Calculated properties

Hf1 N4 Sc3 [Cmmm, orthorhombic] by r²SCAN => D_calc 6.73 g cm⁻³, decomposition energy ΔEd (compound minus competing phases) -4 meV/atom, cohesive energy of the solid 6.88 eV/atom, D(EF) 0.15 per eV per atom
Cu1 Mn1 Na1 Se2 [Cm, monoclinic], -1.6% biaxial strain parallel to (001) by GGA-PBEsol (remark: doubtful) => hole eff. mass (directional harmonic avg.) 0.336 mₑ
Al3 C3 Sc1 [P6_3/mmc, hexagonal], antisite Sc on the Al sublattice, 4f (1/3, 2/3, z) with z = 0.63, growth limit where the defect's ΔHf is lowest by r2SCAN with HSE06 band edges => formation energy at the VBM for charge state 0 0.86 eV, formation energy at the VBM for charge state -1 1.91 eV, formation energy at the VBM for charge state -2 3.01 eV
Cl4 Cs2 Cu1 [Pnma, orthorhombic] by BEEF-vdW => second-order elastic constant C33 19.4 GPa, second-order elastic constant C44 1.3 GPa, second-order elastic constant C66 4.3 GPa
NaDySe2 [R-3m] by r2SCAN+rVV10 => m* of holes parallel to the (001) plane 0.55 mₑ, effective hole mass along the crystallographic c axis 2.6 mₑ
Cl2 I2 In2 Sn1 [Immm, orthorhombic] by r2SCAN+rVV10 => effective hole mass along the crystallographic c axis 0.42 mₑ, hole effective mass along a 0.57 mₑ, hole effective mass along [010] 1.4 mₑ
Gd6 I10 Ir1 [P-1, triclinic] by r2SCAN+rVV10 => number of electrons in occupied 5d states per Gd atom 2.0, number of electrons in occupied 4f states per Gd atom 7.1, mean energy of the filled gadolinium 4f states measured from the valence band edge -6.07 eV, number of electrons in occupied 5d states per Ir atom 7.8, mean energy of the filled iridium 5d states measured from the valence band edge -2.98 eV, number of electrons in occupied 5p states per I atom 5.3
Ga1 Ti1 V4 [Cmmm, orthorhombic] by r²SCAN => elastic stiffness C11 227 GPa, elastic stiffness C12 95.5 GPa, elastic stiffness C13 49.1 GPa, elastic stiffness C22 214 GPa, elastic stiffness C23 98.5 GPa, elastic stiffness C33 209 GPa